DFT results

LiInSe2 [Pmc21] was studied in r2SCAN, where its unit cell volume (Z = 2) equals 210.4 Å³. Within r2SCAN, PbSc2TiO6 [R32] is found to have a unit cell volume (hexagonal axes) of 384.5 Å³ and a number of formula units Z of 3. Within r2SCAN, CsLiAg2Br4 [I222] is found to have a unit cell volume (16 atoms) of 517.7 Å³. SrCdSbH [P3m1] was studied in r2SCAN, where its cell volume V (Z = 1) equals 96.44 Å³. Ca2ScBiO6 [Fm-3m] was studied in LAK, where its cell volume V (40 atoms) equals 556.6 Å³ and its volume per atom equals 13.92 Å³. Within PBEsol, CsRbHfF6 [P3m1] is found to have a volume of the conventional unit cell of 165.1 Å³, a number of atoms in the cell of 9 and a volume per atom of 18.35 Å³. Within r2SCAN, BiNbO4 [Pnna] is found to have a conventional cell volume (24 atoms) of 335.8 Å³. Within r2SCAN, RbSb2(PO4)(SO4)2 [P-1] is found to have a unit cell volume (36 atoms) of 530.6 Å³. Within r2SCAN, La2PdAu3Zn4 [P-4m2] is found to have a unit-cell volume (10 atoms) of 203.5 Å³. K2PdBr3F3 [P3m1] was studied in r²SCAN+rVV10, where its unit cell volume equals 214.4 Å³ and its number of atoms in the cell equals 9. TaZn7Ge8As12P4 [P1] was studied in HSEsol, where its volume of the unit cell equals 694.1 Å³ and its number of formula units Z equals 1. Within r2SCAN, Ca3Ni8Ag [R3m] is found to have a unit cell volume (hexagonal axes) of 519.5 Å³, a number of atoms in the cell of 36 and a volume per atom of 14.43 Å³. Within r2SCAN, RuCo3Si8 [R-3m] is found to have a conventional cell volume (hexagonal axes, Z = 3) of 470.7 Å³. Within PBE, Sb2Sn2O7 [Fd-3m] is found to have a unit cell volume of 1206 Å³, a number of atoms in the cell of 88 and a volume per atom of 13.70 Å³. Within r2SCAN, Hf2NbN3 [I4/mmm] is found to have a unit cell volume of 135.5 Å³ and a number of formula units Z of 2. ScAuCu [P4/mmm] was studied in r²SCAN+SOC, where its unit cell volume equals 99.24 Å³, its number of atoms in the cell equals 6 and its volume per atom equals 16.54 Å³. osbornite (TiN) was studied in PBE, where its unit cell volume (8 atoms) equals 76.68 Å³ and its volume per atom equals 9.585 Å³. Within PBE+D3(BJ), AlB3N4 [P-6m2] is found to have a volume of the conventional unit cell of 85.89 Å³ and a number of formula units Z of 1. Within BEEF-vdW, Zr3PtSe8 [P-3m1] is found to have a unit cell volume of 325.2 Å³ and a number of formula units Z of 1. Within PET-OMAD-S (machine-learned potential), CaNiO3 [P63mc] is found to have a unit cell volume (Z = 2) of 110.8 Å³. Within HSE06, LiAlO2 [I41/amd] is found to have a unit cell volume (Z = 4) of 123.8 Å³. FeIrPt2 [I4/mmm] was studied in r2SCAN, where its conventional cell volume equals 115.7 Å³, its number of atoms in the cell equals 8 and its volume per atom equals 14.46 Å³. In6PNAs4 [Pmm2] was studied in PET-OMat-S (machine-learned potential), where its unit cell volume equals 316.8 Å³, its number of formula units Z equals 1 and its volume per atom equals 26.40 Å³. Na2SiMoN4 [I-4] was studied in PET-OMAD-S+D3(BJ) (machine-learned potential), where its unit cell volume (16 atoms) equals 209.5 Å³. Within r²SCAN+U, BaCuIrO5 [C2/c] is found to have a volume of the unit cell of 434.6 Å³ and a number of formula units Z of 4. CaY2InN [P4/mmm] was studied in rSCAN, where its volume of the conventional unit cell equals 112.7 Å³ and its number of atoms in the cell equals 5. BaZnVO4 [I4mm] was studied in PET-OMat-S (machine-learned potential), where its cell volume equals 211.8 Å³ and its number of formula units Z equals 2. Within r2SCAN, MgCoPd2B [P4/mmm] is found to have a volume of the conventional unit cell of 65.52 Å³, a number of atoms in the cell of 5 and a volume per atom of 13.10 Å³. Within MACE-MPA-0 (machine-learned potential), Sr2FeVO6 [P4/mmm] is found to have a unit-cell volume of 121.7 Å³ and a number of formula units Z of 1. diamond cubic Si [Fd-3m] was studied in AFQMC, where its cell volume V equals 160.5 Å³, its number of atoms in the cell equals 8 and its volume per atom equals 20.06 Å³. Within MACE-MPA-0 (machine-learned potential), Sr2HgAsSb [Cmc21] is found to have a unit-cell volume (Z = 4) of 627.4 Å³. Within PBE, Mn2CoPd [P-6m2] (remark: not the ground state) is found to have a unit cell volume of 55.65 Å³, a number of formula units Z of 1 and a volume per atom of 13.91 Å³.